{"formula": "zircon-type hafnium silicate", "case": "N_O–Al_Si", "xc": "DFT-HSE06", "remark": "Al_Si–N_O(+6) has rearranged away from the named sites; Al_Si–N_O(+6) may not be converged; Al_Si–N_O(+4) has rearranged away from the named sites", "transition level above valence band (+6/+4) [eV]": 0.46, "transition level below conduction band (+6/+4) [eV]": 6.78}
{"formula": "BaAl(BO3)F2", "sg": "P-62c", "case": "V on Al's site", "xc": "DD-RSH-CAM", "transition level above valence band (+2/+1) [eV]": 1.91, "transition level below conduction band (+2/+1) [eV]": 9.04, "transition level above valence band (+1/0) [eV]": 4.01, "transition level below conduction band (+1/0) [eV]": 6.94, "transition level above valence band (0/-1) [eV]": 7.16, "transition level below conduction band (0/-1) [eV]": 3.79}
{"formula": "orthorhombic AsBiCa2O6", "sg": "Cmc21, no. 36", "case": "Mo_As center", "xc": "r²SCAN with HSE06 band edges", "transition level above valence band (+1/0) [eV]": 2.99, "transition level below conduction band (+1/0) [eV]": 1.54, "transition level above valence band (0/-1) [eV]": 3.75, "transition level below conduction band (0/-1) [eV]": 0.78}
{"formula": "rhombohedral LaSbSrTe", "sg": "R3m, no. 160", "case": "V_Sr center", "xc": "DFT-HSE06", "transition level above valence band (+2/-2) [eV]": 0.40, "transition level below conduction band (+2/-2) [eV]": 0.51}